Computed values

VMoF$_{6}$ [P312] by r2SCAN+U → magnetic moment 5.00 μB per formula unit
AgIO$_{3}$ [Pnma] by r²SCAN → magnetic moment 0.00 μB per formula unit
Hg$_{2}$GaTe$_{3}$Br [P2$_{1}$] by r2SCAN+rVV10 → magnetic moment 0.00 μB per formula unit
K$_{3}$Au$_{3}$Tl$_{2}$ [Cmcm] by r²SCAN → magnetic moment 0.00 μB per formula unit
Ru$_{2}$InSb$_{5}$ [P4/mmm] by r2SCAN+rVV10 (remark: the magnetic order is undecided) → magnetic moment 0.00 μB per formula unit
SrFeIrAs$_{2}$ [I$\bar{4}$m2] by r²SCAN → magnetic moment 0.00 μB per formula unit
V$_{3}$TeI$_{7}$ [Cm] by r2SCAN+U+rVV10 → magnetic moment 6.00 μB per formula unit
Ti$_{4}$CdZn [P4/mmm] by GGA-PBE → magnetic moment 0.00 μB per formula unit
K$_{4}$V$_{2}$O$_{7}$ [C2/m] by r²SCAN → magnetic moment 0.00 μB per formula unit
Ir$_{2}$Ga$_{2}$Sn [Pcca] by r²SCAN → magnetic moment 0.00 μB per formula unit
MnFeCo2Si6 [Immm] by r²SCAN → magnetic moment 0.00 μB per formula unit
CuIn$_{2}$SnO$_{6}$ [P$\bar{6}$m2] by DFT-LDA (remark: another spin order may be lower) → magnetic moment 1.05 μB per formula unit